DFT (PBEsol) predicts that Ca$_3$ScNSb$_2$ (Immm, orthorhombic) has a unit-cell volume (Z = 2) of 330.4 Å³.

DFT (r2SCAN) predicts that TiNiSb (F-43m) has a unit-cell volume (Z = 4) of 207.4 Å³.

DFT (PBE) predicts that B-Nb2O5 (C2/c) has a unit-cell volume (Z = 4) of 348.4 Å³.

SevenNet-0 (machine-learned potential) gives γ-Ni a unit-cell volume (4 atoms) of 43.04 Å³.

PET-OMat-S (machine-learned potential) predicts that TaNbCo2Ag4 (P-4m2) has a unit-cell volume of 125.6 Å³ and a number of atoms in the cell of 8.

DFT (r2SCAN) predicts that Na4Au2AsP (Amm2) has a unit-cell volume of 349.8 Å³ and a number of atoms in the cell of 16.

DFT (r2SCAN) gives Sc$_{14}$MgHf (P4/mmm, tetragonal) a unit-cell volume (Z = 1) of 398.2 Å³.

r2SCAN+rVV10 gives AgH$_4$BO$_4$ (C2, monoclinic) a unit-cell volume (20 atoms) of 160.0 Å³ and a volume per atom of 8.000 Å³.

DFT (PBEsol) predicts that PtNi$_5$ (C2/m, monoclinic) has a unit-cell volume of 135.8 Å³ and a number of atoms in the cell of 12.

PW91 gives trigonal Se a unit-cell volume of 85.84 Å³, a number of atoms in the cell of 3 and a volume per atom of 28.61 Å³.

PET-OMat-S (machine-learned potential) gives Ti$_2$IrPdSi$_4$ (Pm, monoclinic) a unit-cell volume of 117.3 Å³, a number of atoms in the cell of 8 and a volume per atom of 14.66 Å³.

r2SCAN+rVV10 gives Tl$_2$NiTe$_2$ (Pbam, orthorhombic) a unit-cell volume (10 atoms) of 277.0 Å³.